First-principles data

* Sr3Al4O9 [P-1]: r²SCAN mean static permittivity 8.3, mean polar phonon 53 meV, mean phonon 50 meV
* cobalt metal [Pm-3n]: AM05 density of states within about 0.2 eV of the Fermi level 1.196 states/eV per atom, spin polarisation near the Fermi level -76.95 %, largest spin moment on one atom 1.789 μB [experimental value: Co (phase not stated): ordered moment = 1.71 μB (for Co, spin moment, 3d plus 4s, neutron diffraction)]
* CaHfSb3Zn [P2_1/m]: r2SCAN+rVV10 formation energy -0.58 eV per atom
* CaLa2Mg3 [P4/mmm]: r²SCAN field gradient Vzz (Ca) -0.89 ×10²¹ V/m², field gradient's asymmetry (Ca) 0.00, quadrupole coupling size (Ca) 0.883 MHz, highest NQR line (Ca) 0.189 MHz, field gradient Vzz (La) 1.14 ×10²¹ V/m², field gradient's asymmetry (La) 0.00